Simulation summary

Q: What does r2SCAN+rVV10 give for delta-Bi2Pt?
A: The unscreened plasma energy of the conduction electrons is 4.73 eV, the minimum unscreened ħω_p over polarizations is 4.39 eV, the lowest bulk plasmon energy is 10.89 eV, the solar absorptance of an opaque sample is 38 %, the visible light transmittance of a 10 nm film is 14 % and the bandwidth of hyperbolic dispersion is 0.00 eV.

Q: What does r2SCAN+rVV10 give for Cl6CsIrRb2 in Pmmn?
A: The E_hull is 53 meV atom⁻¹, the cohesive energy per atom is 3.48 eV/atom, the mass per unit volume is 3.51 g/cm^3 and the E_form (SOC) is -1.694 eV/atom.

Q: What does DFT (r2SCAN) give for CaNi2Si in P63/mmc?
A: The average Bader volume of Ca is 14.3 Å^3, the average Bader volume of Ni is 16.9 Å^3 and the average Bader volume of Si is 18.8 Å^3.

Q: What does DFT (r2SCAN) give for CoPt in P4/nmm?
A: The Vzz at the Co nucleus is 0.58 ×10²¹ V/m², the electric field gradient asymmetry η at the cobalt nucleus is 0.00, the magnitude of CQ(Co) is 5.94 MHz and the highest Co NQR frequency is 1.27 MHz.